Computed values

- V$_{5}$W$_{2}$Cr (space group I4/mmm), Cu$_{\mathrm{Cr}}$, 1 out of 4: DFT (PBEsol) density of states N(E) averaged over approximately E$_{F}$ ± 0.4 eV 1.045 states/eV per atom
- Rb$_{2}$Sc$_{2}$Sb$_{2}$O (space group I4/mmm): r²SCAN+rVV10 mean atomic volume 27.2 A^3/atom
- K$_{3}$Mo$_{4}$O$_{13}$F·3H$_{2}$O (space group P$\bar{1}$): DFT (r2SCAN) distance to the convex hull 3 meV per atom, atomization energy per atom 4.75 eV/atom, density ρ 3.31 g/cm^3
- spinel ZnIn$_{2}$S$_{4}$, S$_{\mathrm{Zn}}$: hybrid DFT (HSE06) (+/0) thermodynamic transition level above the valence band edge 0.91 eV, (+/0) thermodynamic transition level below the conduction band edge 1.45 eV, (0/-) thermodynamic transition level above the valence band edge 1.59 eV, (0/-) thermodynamic transition level below the conduction band edge 0.77 eV, (-/2-) thermodynamic transition level above the valence band edge 1.95 eV, (-/2-) thermodynamic transition level below the conduction band edge 0.41 eV
- Ba$_{3}$CaPt$_{2}$O$_{9}$ (space group C2/c): DFT (r2SCAN) local magnetic moment on Pt 0.32 Bohr magnetons
- Nb$_{5}$Cr$_{4}$Al (space group P4/mmm): DFT (r2SCAN) mean atomic volume 15.1 A^3/atom
- Ti$_{4}$MnAg$_{3}$ (space group P4/mmm): r²SCAN+rVV10 (remark: doubtful: it includes the strain energy of another functional's geometry) formation energy from the elements -0.01 eV/atom
- RbH$_{2}$SeI (space group Pmma): DFT (r2SCAN) average ε$_{∞}$ 2.684, polarization-averaged long-wavelength refractive index 1.638
- Y$_{5}$Mg$_{8}$Cu$_{5}$ (space group Pmma): DFT (r2SCAN) formation energy from the elements -0.18 eV/atom
- PtSbI(001) surface (space group P4$_{2}$/mmc): r²SCAN+rVV10 surface energy σ 0.46 J/m2
- PdPt$_{9}$Al$_{2}$ (space group P4/mmm): DFT (r2SCAN) small-sphere absorption in water over the 400–700 nm range 14 μm²/μm³, small-sphere absorption in water over the 700–1350 nm range 3.6 μm²/μm³
- ScMn$_{3}$C$_{2}$ (space group Amm2): DFT (r2SCAN) L* 75, CIELAB red-green coordinate a* 0.00, CIELAB b* (+ yellow, − blue) 3, chroma in the CIE L*a*b* colour space 3
- ThCr2Si2-type LaPd$_{2}$As$_{2}$: LAK formation energy from the elements -0.88 eV/atom
- CdZn$_{2}$SeTe$_{2}$ (space group P2), +2.4% strain along the [010] axis, no transverse cell relaxation: DFT (LDA) lowest optical phonon frequency at Γ (imaginary shown as negative) 22.09 cm-1
- spinel Fe$_{2}$PbO$_{4}$: MS2 (remark: not the ground state) total magnetic moment per atom 0.29 Bohr magnetons per atom
- Sn2GeSi (space group Pmm2), at 1 GPa: DFT (LDA) computed bandgap energy 0.00 eV
- Hf$_{3}$Si$_{3}$N$_{8}$ (space group R3): PET-OMat-S (machine-learned potential) formation energy from the elements -1.21 eV/atom
- Ca4HfGe3O12 (space group P-1): DD-RSH-CAM computed lowest direct band-gap energy E$_{dir}$ 6.629 eV
- Cr4Mn2Ga3N3 (space group C2/c): DFT (r2SCAN) max. atomic-sphere spin moment m$_{s}$ 3.39 Bohr magnetons, altermagnetic stabilisation energy, min E$_{other}$ − min E$_{AM}$ -144 meV per magnetic atom
- Hf$_{2}$O(SO$_{4}$)$_{3}$ (space group R$\bar{3}$c): DFT (r2SCAN) G 35 GPa, E 92 GPa
- HfPt$_{15}$In$_{2}$Sn$_{2}$ (space group P4/mmm): DFT (r2SCAN) G 75 GPa, E 203 GPa
- PtH$_{2}$Cl$_{6}$ (space group C2/c): r²SCAN+rVV10 shifted to the HSE06 gap lowest photon energy with direct absorption coefficient α$_{dir}$ ≥ 1 μm⁻¹ 2.91 eV, computed blueshift of the absorption onset from the bandgap 0.04 eV, lowest photon energy with direct absorption coefficient α$_{dir}$ ≥ 10 μm⁻¹ 2.99 eV, direct-transition absorption coefficient α(589 nm) 0.00 per μm, theoretical maximum power conversion efficiency of a 0.5 μm thick solar cell from direct absorption 5.6 %
- SrPd2SnP (space group P4/nmm): DFT (r2SCAN) Re(ε) at 633 nm -7.6, ε$_{2}$ at 633 nm 10
- ScRhCuAu (space group Pmmm): DFT (r2SCAN) density of states at the Fermi energy 0.12 per eV per atom